Computed values

Ga2Pd4Y2La in C2/m
functional: r2SCAN meta-GGA
energy above hull: 48 meV/atom
cohesive energy: 4.68 eV/atom
states at Fermi level: 0.64 per eV per atom
unenhanced Sommerfeld coefficient: 13.50 mJ/(mol K²)
density: 7.81 g/cm³

Zn3CuLa in P6_3/mmc
functional: r2SCAN meta-GGA
energy above hull: 85 meV/atom
cohesive energy: 2.70 eV/atom
states at Fermi level: 0.47 per eV per atom
unenhanced Sommerfeld coefficient: 5.60 mJ/(mol K²)
density: 7.10 g/cm³